{"formula": "C7H13N3", "sg": "#2", "xc": "r²SCAN+rVV10", "calculated band gap [eV]": 4.18}
{"formula": "AgCu2InS4", "sg": "#121", "case": "on the lattice of AgCu2GaS4", "xc": "HSE06", "calculated band gap [eV]": 0.00}
{"formula": "Au3SbTe", "sg": "#160", "xc": "r²SCAN+rVV10", "plasma frequency [eV]": 1.10, "rms band velocity at the Fermi level [×10⁵ m/s]": 5.02, "λ × ρ0 [×10⁻¹⁶ Ω m²]": 291, "ħω_p,min [eV]": 0.49, "largest intraband plasma frequency [eV]": 1.77, "ρλ product along the best axis [×10⁻¹⁶ Ω m²]": 132}
{"formula": "RbNaPtCl6", "sg": "#149", "xc": "r²SCAN+rVV10", "effective mass of electrons [m0]": 6.70}
{"formula": "ZrPd5", "sg": "Cmmm", "xc": "r²SCAN", "optical dielectric constant (real part, 633 nm)": 9.5, "imaginary relative permittivity (2nk) at 633 nm": 26}
{"formula": "NiPbH6", "sg": "#166", "case": "+1.2% biaxial strain in the (10-10) plane", "xc": "r²SCAN", "strain energy per atom [meV per atom]": 0.540, "average in-plane normal stress (+ tensile, − compressive) [GPa]": 1.025}
{"formula": "amorphous 43.4ZnO–36.1SnO2–17.5Ga2O3–3In2O3 (mol%)", "xc": "r²SCAN+rVV10", "remark": "a learned potential made the glass", "volumetric mass density [g/cm³]": 5.993, "Young's modulus [GPa]": 115.605, "average number of nearest neighbors per cation": 4.960, "average bond length d_avg [Å]": 2.003, "E_form [eV/atom]": -1.775}
{"formula": "Mg2PtSi", "sg": "#194", "xc": "r²SCAN", "ħΩ_p [eV]": 4.6, "square root of the mean-square Fermi velocity [×10⁶ m/s]": 0.83, "logarithmic moment ωln of the Eliashberg function [meV]": 18, "coupling-weighted RMS phonon energy [meV]": 24, "electron-phonon coupling constant λ times mean square phonon energy [meV²]": 160, "λ-weighted median phonon energy [meV]": 16}